phonons alone in PBEsol, at 300 K run on YNi3Be2 [#191] finished: mean free path of electrons at 300 K = 10.3 nm
phonons alone in r2SCAN, at 300 K run on MoTc2Ge [Fm-3m] finished: mean free path of electrons at 300 K = 3.6 nm
phonons alone in PBEsol, at 300 K run on CaMgCd2 [#225] finished: mean free path of electrons at 300 K = 8.2 nm
phonons alone in PBEsol, at 300 K run on Zr6CoBi2 [#189] finished: mean free path of electrons at 300 K = 3.0 nm
phonons alone in PBEsol, at 300 K run on ordered ThSb0.5P0.5 [#166] finished: mean free path of electrons at 300 K = 10.7 nm